{"compound": "BaSrCu2P2", "space_group": "P-3m1", "method": "DFT-r2SCAN", "elastic modulus c11 [GPa]": 140, "elastic modulus c12 [GPa]": 29.7, "elastic modulus c13 [GPa]": 41.4, "elastic modulus c33 [GPa]": 107, "elastic modulus c44 [GPa]": 41.9, "elastic modulus c14 [GPa]": 3.8}
{"compound": "Mg2Pd3In", "space_group": "P-3m1", "method": "DFT-r2SCAN", "elastic modulus c11 [GPa]": 182, "elastic modulus c12 [GPa]": 89.0, "elastic modulus c13 [GPa]": 73.5, "elastic modulus c33 [GPa]": 207, "elastic modulus c44 [GPa]": 28.8, "elastic modulus c14 [GPa]": -26.3}